Calculated properties

1. YRh5 [P6/mmm]: r²SCAN CIE 1976 lightness 85, a* coordinate in CIELAB color space 1, CIELAB b* 1, C* 2
2. TlCuSn2S4 [Cmcm]: r²SCAN absorption cross section per unit volume of a small sphere in water from 400 to 700 nm 9.3 μm²/μm³, absorption cross section per unit volume of a small sphere in water from 700 to 1350 nm 11 μm²/μm³
3. weberite-type La3TaO7(110) slab, outermost layer half a plane of O, subsurface O, from the bulk band edges: r²SCAN surface ionisation energy 5.67 eV
4. Sr2PdO3 (001) (Immm) on Si3Ge (112) (P-4m2) [diamond structure (110)]: r²SCAN+rVV10 with HSE06 band edges valence-band edge of Sr2PdO3 above that of Si3Ge -1.10 eV, conduction-band edge of Sr2PdO3 above that of Si3Ge 0.105 eV
5. IrP2O7 [P-1], 300 K: r²SCAN median free path ℓ of the phonons that carry heat 56 nm, median group speed of heat-conducting phonon modes 3.2 km s⁻¹, median heat-carrier lifetime 14 ps
6. Nb4O5 (100) (P42/nmc) on Ba2BiSbO6 (11-20) (R-3): r²SCAN+rVV10 (remark: this method failed a lab check: work of separation) work of interfacial separation 3.34 J/m^2
7. molybdenum dibromide dioxide [Cc]: r²SCAN refractive index for polarisation parallel to the b-axis 2.172, refractive index for light polarized at θ = 13° from z and φ = 180° from x 2.306, refractive index for light polarized at θ = 77° from z and φ = 0° from x 2.436
8. praseodymium gallate [Pnma]: r²SCAN ρ_calc 7.34 g/cm^3, energy above the convex hull of competing phases -11 meV per atom [measured: density 7.399 g/cm³ (perovskite, from unit-cell volume)]
9. Cs3Cu2NpBr9 [C2/m]: r²SCAN+rVV10 volume 31.9 Å³ per atom
10. NiIr8 [I4/mmm]: PBEsol with spin–orbit coupling superconducting gap Δ 0.10 meV, London penetration depth λ_L 45 nm, ξ 510 nm, electronic specific heat coefficient γ including electron-phonon enhancement 34 mJ/(K² mol of formula units), spin-summed Fermi-level DOS 1.10 per eV per atom, plasma frequency 5.3 eV
11. YSc3Ni4 [R-3m]: r²SCAN d_NN(Sc–Ni) 2.58 Å, d_NN(Y–Ni) 2.86 Å
12. EuNi12B6 [R-3m]: r²SCAN net magnetization 0.00 μB/atom
13. Ca2Mg2As2O [I4/mmm]: r²SCAN avg. Bader vol. (Ca) 13.8 Å3, avg. Bader vol. (Mg) 5.5 Å3, avg. Bader vol. (As) 39.3 Å3, avg. Bader vol. (O) 15.4 Å3
14. rock-salt barium monoxide, migration of the barium vacancy, ion charge: 2, path: the easiest: r²SCAN on a learned potential's paths migration barrier 1.35 eV
15. Cs2Li2GeO4 [P-1], electrons: HSE06 with spin–orbit coupling thermoelectric power (TEP) at 900 K with doping of 1e+18 per cubic centimetre -524 μV K⁻¹, thermoelectric power (TEP) at 900 K with doping of 1e+19 per cubic centimetre -328 μV K⁻¹, thermoelectric power (TEP) at 900 K with doping of 1e+20 per cubic centimetre -148 μV K⁻¹
16. Nb2CuCS2 [P3m1], under 5 GPa: SevenNet-0 (machine-learned potential) frequency of the lowest Γ-point optical mode (negative values denote imaginary frequencies) 78.54 cm⁻¹